Simulation summary

At the MACE-MPA-0 (machine-learned potential) level, BaZrGe2 [Pmn21] shows a unit cell volume (8 atoms) of 198.4 Å³ and a volume per atom of 24.79 Å³.
According to r²SCAN, KSbCuO₃ [Imm2] has a conventional cell volume of 167.7 Å³, a number of formula units Z of 2 and a volume per atom of 13.97 Å³.
At the PBE+U level, Eu₃Co₇Ni₂Ga₆ [Amm2] shows a unit-cell volume of 567.7 Å³ and a number of atoms in the cell of 36.
According to GFN1-xTB (tight binding), Ti₄MoN₅ [R3̄m] has a unit cell volume (hexagonal axes) of 287.5 Å³ and a number of formula units Z of 3.
According to r²SCAN, ScMnCo [Imma] has a unit-cell volume of 180.4 Å³, a number of atoms in the cell of 12 and a volume per atom of 15.03 Å³.
According to revTPSS, SiS2-type BeCl₂ (remark: it relaxed far from the starting structure) has a volume of the unit cell (Z = 4) of 422.6 Å³.
At the r²SCAN level, Li₂OsNbO₆ [R3̄] shows a unit cell volume (hexagonal axes) of 655.8 Å³ and a number of formula units Z of 6.
At the PET-OMAD-S (machine-learned potential) level, In₃NPAs [Imm2] shows a unit cell volume of 269.9 Å³ and a number of formula units Z of 2.
At the rVV10 level, C₆H₁₄O₅ [C2] shows a unit-cell volume (Z = 2) of 383.2 Å³.
According to GGA-PBEsol, BaCO₃ [R32] has a unit cell volume (hexagonal axes) of 252.2 Å³ and a number of atoms in the cell of 15.
At the r²SCAN level, inverse perovskite LiBaF₃ shows a unit cell volume of 63.10 Å³ and a number of atoms in the cell of 5.
According to r2SCAN+rVV10, As₆S₅ [P1] has a unit cell volume (Z = 3) of 849.4 Å³ and a volume per atom of 25.74 Å³.
According to BLYP, Al₂BiSbO₈ [Cmmm] has a conventional cell volume of 283.1 Å³, a number of formula units Z of 2 and a volume per atom of 11.80 Å³.
At the r2SCAN+U level, ZnCoF₆ [P3̄1c] shows a unit cell volume of 176.2 Å³ and a number of formula units Z of 2.
At the r²SCAN level, In₇As₅Sb₂ [R3m] shows a cell volume (hexagonal axes, Z = 3) of 1277 Å³.
According to PET-MAD-S 1.6 (machine-learned potential), Y₃Au₂Ge [P4/mmm] has a volume of the unit cell (Z = 1) of 138.7 Å³.
At the GGA-PBEsol level, CaLi₄P₂ [R3̄m] shows a unit cell volume (hexagonal axes) of 339.1 Å³, a number of atoms in the cell of 21 and a volume per atom of 16.15 Å³.
At the HSE level, B20 CrSi shows a cell volume V (8 atoms) of 93.24 Å³.
According to GGA-PBEsol, NaCd₂InS₄ [Amm2] has a unit cell volume of 408.5 Å³ and a number of atoms in the cell of 16.
According to AM05, Co2WSi3 [P-4m2] has a unit cell volume of 80.01 Å³ and a number of formula units Z of 1.
According to HSE, CaAl₂O₄ [Fd3̄m] has a volume of the unit cell of 600.9 Å³ and a number of formula units Z of 8.
At the r²SCAN level, Ag₂MgSiSe₃S [Cm] shows a cell volume (Z = 2) of 387.7 Å³.
According to DFT-LDA, BN [P-6m2] has a unit cell volume of 34.42 Å³ and a number of atoms in the cell of 4.
According to r2SCAN+rVV10, (C₂H₆)(CH₄)(HCl)₂(PCl₂F) [P1] has a volume of the conventional unit cell (Z = 1) of 282.7 Å³.